crystal & symmetry & functional & result \\
\hline
PbPaUS6 & P-31c & r2SCAN+rVV10 & mh* (ab plane) 0.48 m_0; effective hole mass along the crystallographic c axis 0.37 m_0 \\
Sr4As2O & I4/mmm & r2SCAN+rVV10 & mh* (ab plane) 0.94 m_0; effective hole mass along the crystallographic c axis 1.1 m_0 \\
LuRhO3 perovskite & - & r2SCAN & hole mass along the a-axis 2.7 m_0; b-axis hole mass mh,b 3.4 m_0; effective hole mass along the crystallographic c axis 3.6 m_0 \\
C16H24Cl2N2O4 & P-1 & r2SCAN+rVV10 & hole band mass in a direction inclined at 2° to [100] 21 m_0 \\
RbPu2F7 & Cmmm & r2SCAN & hole mass along the a-axis 20 m_0; b-axis hole mass mh,b 46 m_0 \\
RbNaGeO3 & Pna21 & r2SCAN & hole mass along the a-axis 3.3 m_0; b-axis hole mass mh,b 13 m_0; effective hole mass along the crystallographic c axis 16 m_0 \\
BiPSe4 & C2/c & r2SCAN+rVV10 & hole mass 5° off the bc-plane normal 0.80 m_0; b-axis hole mass mh,b 1.5 m_0; mh* (5° from c) 1.9 m_0 \\
BaSrZn2O2Se2 & P3m1 & r2SCAN & mh* (ab plane) 0.78 m_0; effective hole mass along the crystallographic c axis 3.2 m_0 \\